Computed values

r2SCAN with HSE06 band edges gives a sulfur-on-fluorine antisite defect (SF) in PbFCl-type YSF (at the chemical potential limit most favorable to the defect) (remark: further charges may be stable) a formation energy at the VBM for charge state +1 of 1.00 eV and a formation energy at the VBM for charge state -1 of 2.94 eV.
r2SCAN with HSE06 band edges gives C on O's site in Y2Mo4O15 (P21/c) (site 4e at 0.26 0.64 0.38, in the growth that favours it most) (remark: further charges may be stable) a formation energy at the VBM for charge state -2 of 14.51 eV.
r2SCAN+rVV10 with HSE06 band edges predicts that lithium replacing magnesium (LiMg) in SrMg2Bi2 (P-3m1, No. 164) (at the chemical potential limit most favorable to the defect) has a formation energy at the VBM for charge state 0 of 0.49 eV and a formation energy at the VBM for charge state -1 of 0.51 eV.
r2SCAN+rVV10 with HSE06 band edges predicts that interstitial H in CsSeCN (Pnma) (in the growth that favours it most) has a formation energy at the VBM for charge state +1 of 0.02 eV, a formation energy at the VBM for charge state 0 of 1.99 eV and a formation energy at the VBM for charge state -1 of 4.25 eV.
r2SCAN with HSE06 band edges predicts that aluminum replacing zinc (AlZn) in ZnSc2S4 thiospinel (at the chemical potential limit most favorable to the defect) (remark: Its formation energy is below zero at every Fermi level, so either the crystal takes up this defect in bulk, or a competing phase that would limit it isn't listed) has a formation energy at the VBM for charge state +1 of -1.83 eV and a formation energy at the VBM for charge state 0 of -0.28 eV.
r2SCAN with HSE06 band edges gives interstitial Ti in orthorhombic Y2TiO5 (Pnma) (in the growth that favours it most) (remark: further charges may be stable) a formation energy at the VBM for charge state +4 of -11.09 eV, a formation energy at the VBM for charge state +3 of -8.54 eV, a formation energy at the VBM for charge state +2 of -5.32 eV and a formation energy at the VBM for charge state 0 of 3.35 eV.
r2SCAN+rVV10 with HSE06 band edges gives tin replacing bismuth (SnBi) in BiF5 (I4/m, No. 87) (at the chemical potentials of the host's decomposition phases) a formation energy at the VBM for charge state +1 of 0.47 eV, a formation energy at the VBM for charge state 0 of 1.35 eV and a formation energy at the VBM for charge state -1 of 4.16 eV.
r2SCAN+rVV10 with HSE06 band edges gives N on S's site in WMoS4 (P-3m1) (site 2d at 1/3 2/3 0.94, in the growth that favours it most) a formation energy at the VBM for charge state 0 of 1.46 eV and a formation energy at the VBM for charge state -1 of 1.93 eV.
r2SCAN with HSE06 band edges predicts that Ni on Zn's site in zinc-blende ZnSe (F-43m) (in the growth that favours it most) (remark: further charges may be stable) has a formation energy at the VBM for charge state +1 of 0.19 eV, a formation energy at the VBM for charge state 0 of 0.45 eV, a formation energy at the VBM for charge state -1 of 2.28 eV and a formation energy at the VBM for charge state -2 of 5.45 eV.
r2SCAN with HSE06 band edges predicts that chlorine replacing sulfur (ClS) in Au3SbS3 (R3c, No. 161) (at the chemical potential limit most favorable to the defect) has a formation energy at the VBM for charge state +1 of 0.34 eV, a formation energy at the VBM for charge state 0 of 1.60 eV and a formation energy at the VBM for charge state -1 of 3.32 eV.
r2SCAN with HSE06 band edges predicts that a hydrogen interstitial (H_i) in Y3BiO3 (C2/m, No. 12) (at the chemical potential limit most favorable to the defect) (remark: further charges may be stable) has a formation energy at the VBM for charge state -1 of 0.10 eV.
r2SCAN with HSE06 band edges predicts that the arsenic vacancy (VAs) in Al5As3S3 (Pmm2, No. 25) (growth environment most conducive to this defect, lattice site 1c (0.5, 0, 0.26)) (remark: further charges may be stable) has a formation energy at the VBM for charge state -3 of 8.67 eV.